Computed values

La2Ni3RhSb4 (P-4m2) by DFT (r2SCAN) → E_above_hull 14 meV atom⁻¹, E<sub>coh</sub> 4.52 eV atom⁻¹, electronic density of states at the Fermi level N(E<sub>F</sub>) 0.50 per eV per atom, bare Sommerfeld coefficient 11.8 mJ/(mol K²), volumetric mass density 8.39 g/cm3, formation energy per atom including spin-orbit coupling -0.775 eV atom⁻¹
chromium(II) bromide (CrBr2) (C2/m) by r²SCAN+U+rVV10 → lattice vibrational entropy at 50 K 20.4 J/(mol K), lattice vibrational entropy at 100 K 50.7 J/(mol K), lattice vibrational entropy at 200 K 93.9 J/(mol K), lattice vibrational entropy at 298 K 121.8 J/(mol K), lattice vibrational entropy at 600 K 173.1 J/(mol K), lattice vibrational entropy at 1000 K 210.9 J/(mol K)